First-principles data

We ran r2SCAN meta-GGA on Au6 Ca1 In5 (C2/m) and found that its ωp is 5.26 eV, its root-mean-square Fermi velocity is 7.67 ×10⁵ m/s, its ρλ is 14.9 ×10⁻¹⁶ Ω m², its lowest plasma frequency ωp is 3.88 eV, its max. plasma freq. is 5.99 eV and its best-axis ρλ is 12.0 ×10⁻¹⁶ Ω m².

When cubic LiZn(100) grown on hexagonal MgMoN2(10-14), fit 2 is calculated with r2SCAN+rVV10 (remark: this method failed a lab check: work of separation), the interfacial work of separation is 2.19 J/m2.

When N2 Sn1 Zr3 (P6_3/mmc) is calculated with r2SCAN meta-GGA, the spectral reflectance R(λ) at 450 nm is 56 %, the spectral reflectance R(λ) at 550 nm is 63 %, the spectral reflectance R(λ) at 633 nm is 64 % and the spectral reflectance R(λ) at 650 nm is 63 %.

We ran r2SCAN meta-GGA on Ge2 Ru1 Sc2 (P4/mbm) and found that its atomic volume is 17.2 A^3/atom.

When Cu vacancy in Cu2CdSiS4 (Pmn21) is calculated with the study of a defect (r2SCAN+rVV10, against HSE06's band edges), the energy of formation of the defect with the Fermi energy at the gap centre, in the growth limit that favours it is -0.18 eV.

When ordered Hf0.5Zr0.5O2 (I4_1md) is calculated with r2SCAN + spin-orbit coupling, the SOC-corrected r2SCAN band gap is 4.82 eV.

When Fr1 I4 Li3 (Pm) is calculated with r2SCAN+rVV10, the shortest Li–I distance is 2.72 Å and the shortest Fr–I distance is 3.89 Å.

When KSr4(BO3)3 (Ama2) is calculated with r2SCAN meta-GGA (remark: signs depend on the cell's orientation), the r42^el is 0.35 pm/V, the r23^el is 0.37 pm/V, the r51^el is -0.11 pm/V, the r13^el is -0.12 pm/V and the r33^el is -0.09 pm/V.

When ordered Zr0.5Ti0.5N (C2/m) is calculated with r2SCAN+D3(BJ), the atomic volume is 10.8 A^3/atom.

We ran HSE06 hybrid DFT on interstitial oxygen (O(i)) in O0.6667Zr0.3333 glass (remark: this method missed its lab check; a learned potential made the glass) and found that its σ[ε_vert(+1→0) − E_VBM] over sites is 0.30 eV, its σ[ε_vert(-1→-2) − E_VBM] over sites is 0.30 eV and its σ[ε_vert(-2→-1) − E_VBM] over sites is 0.13 eV.

We ran r2SCAN + spin-orbit coupling on electrons in As1 Pd1 Tb1 (Pnma) (remark: The undoped crystal's own electrons and holes change the coefficient by 10 μV/K or more up to 10¹⁹ per cm³ at 300 K, up to 10²⁰ at 600 K and up to 10²⁰ at 900 K, and the second set's often at heavier doping and lower temperature too. Those values hang on the overlap, and on giving electrons and holes the same relaxation time. r2SCAN can close a real gap. In the DFT code and without spin-orbit coupling, HSE06 gives these bands no gap) and found that its absolute Seebeck coefficient S(T = 600 K) at doping level N = 1e+18 cm⁻³ is -10 μV/K, its absolute Seebeck coefficient S(T = 600 K) at doping level N = 1e+19 cm⁻³ is -26 μV/K, its absolute Seebeck coefficient S(T = 600 K) at doping level N = 1e+20 cm⁻³ is -129 μV/K and its absolute Seebeck coefficient S(T = 600 K) at doping level N = 1e+21 cm⁻³ is -87 μV/K.

We ran r2SCAN+rVV10 on ordered Cd0.5Zn0.5Te (P-4m2) (at 300 kelvin) and found that its size of cubic forces relative to harmonic forces in per cent for classical thermal motion is 22, its Γ_4ph as a percentage of Γ_total for heat-carrying phonons is 24 and its percent of lattice heat conduction due to interband phonon tunneling is 1.

We ran r2SCAN meta-GGA on Ag1 F6 Ru1 (P-31c) and found that its electron density-of-states effective mass is 18 m_0, its CB effective density of states at 300 K is 2e+21 cm⁻³, its CB1–CB2 separation within the CBM spin channel is 0.00 eV, its effective mass of holes is 16 m_0, its hole density-of-states effective mass is 17 m_0 and its VB effective density of states at 300 K is 1.7e+21 cm⁻³.

We ran r2SCAN meta-GGA on ScHf2P (Cmcm) and found that its elastic tensor component C11 is 190 GPa, its elastic tensor component C12 is 64.1 GPa, its elastic tensor component C13 is 99.9 GPa, its elastic tensor component C22 is 201 GPa, its elastic tensor component C23 is 73.4 GPa and its elastic tensor component C33 is 192 GPa.

We ran r2SCAN+DMFT at 600 K with a fixed double counting on Co3 Zn5 (Cmmm) (remark: with mostly assumed scattering) and found that its paramagnetic DMFT electronic thermal conductivity at 600 K is 30.3 W/(m·K).

When H1 Nd1 O11 S3 (P2_1/c) is calculated with r2SCAN meta-GGA, the effective mass of electrons at an angle of 14° to the normal of the ab plane is 2.5 m_0, the electron mass 14° off the a-axis is 4.3 m_0 and the electron m* (∥ b) is 4.9 m_0.

We ran r2SCAN + spin-orbit coupling on Cl1 F5 Sn1 Tl2 (I4mm) and found that its spin-splitting energy ΔE (VB) is 0.00 meV, its spin-splitting energy ΔE (CB) is 10 meV and its conduction-band spin-splitting coefficient α is 0.17 eV Å.

When H6 Na1 Ru1 Y1 (F-43m) is calculated with HSE06 hybrid DFT, the calculated bandgap energy is 3.95 eV.

We ran r2SCAN+rVV10 on Np1 Po1 (R-3m) (remark: Three compounds that might be among its lowest competing phases, Np5Po3 (structure by analogy, space group P6_3/mcm, with 16 atoms in its primitive cell), Np3Po4 (structure by analogy, space group I-43d, with 14 atoms in its primitive cell) and Np2Po3 (structure by analogy, space group I-42d, with 40 atoms in its primitive cell), went uncalculated, so the energy above the hull may be too low) and found that its energy above the convex hull is 11 meV atom⁻¹.

When WTeS (F-43m) is calculated with r2SCAN meta-GGA, the ρ is 8.38 g/cm³.

We ran r2SCAN meta-GGA on GaAlO2 (R-3m) (+2.4% uniaxial strain along [1-100], other dimensions held) (remark: without LO-TO splitting) and found that its highest phonon wavenumber at q = 0 (without LO–TO splitting) is 712 cm^-1.

When Ag9 Au2 Pd1 (P4/mmm) is calculated with r2SCAN meta-GGA, the shear modulus of elasticity is 34.2 GPa, the modulus of elasticity is 93.5 GPa, the Poisson coefficient is 0.37, the ρ is 11.9 g/cm³, the bulk modulus is 117 GPa and the A^U is 1.2.

When the (210) face of MnP-type NiGe (without spin polarization) is calculated with r2SCAN meta-GGA, the E_vac − EF is 4.97 eV.

We ran PET-OMAD-S (machine-learned potential) on Pd4Pt4Zn3 (Cm) and found that its atomic volume is 14.3 A^3/atom.